{"compound": "PSY", "space_group": "Pnma, no. 62", "system": "300 K", "method": "r2SCAN", "frequency at 50% cumulative lattice thermal conductivity for 100 nm grains [1/cm]": 96, "frequency at 90% cumulative lattice thermal conductivity for 100 nm grains [1/cm]": 187}
{"compound": "Ba2BiInSe5 (barium bismuth indium selenide)", "space_group": "Cmc2_1, no. 36", "system": "300 K", "method": "r²SCAN+rVV10", "frequency at 50% cumulative lattice thermal conductivity for 100 nm grains [1/cm]": 38, "frequency at 90% cumulative lattice thermal conductivity for 100 nm grains [1/cm]": 98}
{"compound": "Zn2Si2AsP3", "space_group": "C2", "system": "at 600 K", "method": "r2SCAN", "frequency at 50% cumulative lattice thermal conductivity for 100 nm grains [1/cm]": 70, "frequency at 90% cumulative lattice thermal conductivity for 100 nm grains [1/cm]": 177}
{"compound": "LiCdBO3", "space_group": "P-1", "system": "at 300 K", "method": "r2SCAN", "frequency at 50% cumulative lattice thermal conductivity for 100 nm grains [1/cm]": 59, "frequency at 90% cumulative lattice thermal conductivity for 100 nm grains [1/cm]": 236}
{"compound": "Br4ORb6", "space_group": "R-3c, no. 167", "system": "300 K", "method": "r²SCAN+rVV10", "frequency at 50% cumulative lattice thermal conductivity for 100 nm grains [1/cm]": 27, "frequency at 90% cumulative lattice thermal conductivity for 100 nm grains [1/cm]": 82}
{"compound": "Y3CuSnS7", "space_group": "P63", "system": "at 300 K", "method": "r2SCAN", "frequency at 50% cumulative lattice thermal conductivity for 100 nm grains [1/cm]": 41, "frequency at 90% cumulative lattice thermal conductivity for 100 nm grains [1/cm]": 126}
{"compound": "MgGaN", "space_group": "P4/nmm", "system": "at 300 K", "method": "r2SCAN", "frequency at 50% cumulative lattice thermal conductivity for 100 nm grains [1/cm]": 124, "frequency at 90% cumulative lattice thermal conductivity for 100 nm grains [1/cm]": 338}
{"compound": "MnGaAlSe4 (manganese gallium aluminum selenide)", "space_group": "I-4, no. 82", "system": "300 K", "method": "r²SCAN+rVV10", "frequency at 50% cumulative lattice thermal conductivity for 100 nm grains [1/cm]": 48, "frequency at 90% cumulative lattice thermal conductivity for 100 nm grains [1/cm]": 104}
{"compound": "Ti2Pt2AlSb (titanium platinum aluminum antimonide)", "space_group": "I-42d, no. 122", "system": "600 K", "method": "r2SCAN", "frequency at 50% cumulative lattice thermal conductivity for 100 nm grains [1/cm]": 65, "frequency at 90% cumulative lattice thermal conductivity for 100 nm grains [1/cm]": 122}
{"compound": "Al2Se2S", "space_group": "Imm2", "system": "at 300 K", "method": "r²SCAN+rVV10", "frequency at 50% cumulative lattice thermal conductivity for 100 nm grains [1/cm]": 73, "frequency at 90% cumulative lattice thermal conductivity for 100 nm grains [1/cm]": 138}
{"compound": "CdSnF6 (cadmium tin fluoride)", "space_group": "R-3, no. 148", "system": "300 K", "method": "r2SCAN", "frequency at 50% cumulative lattice thermal conductivity for 100 nm grains [1/cm]": 42, "frequency at 90% cumulative lattice thermal conductivity for 100 nm grains [1/cm]": 165}
{"compound": "AgInSeTe", "space_group": "Cc, no. 9", "system": "300 K", "method": "r²SCAN+rVV10", "frequency at 50% cumulative lattice thermal conductivity for 100 nm grains [1/cm]": 31, "frequency at 90% cumulative lattice thermal conductivity for 100 nm grains [1/cm]": 82}